Q: What does the RPA on formation and cohesion (on r2SCAN's orbitals) give for In5 Mg3 [I4/mmm] (remark: from fcc In)?
A: The RPA formation energy is -0.068 eV atom⁻¹.